When sodium auride (NaAu) (space group No. 63) is calculated with PBEsol, the unit cell volume is 157.8 Å³, the number of formula units Z is 4 and the volume per atom is 19.72 Å³.

When Cs3Sb2I9 (space group P-3m1) is calculated with optB88-vdW, the conventional cell volume (Z = 1) is 640.6 Å³ and the volume per atom is 45.76 Å³.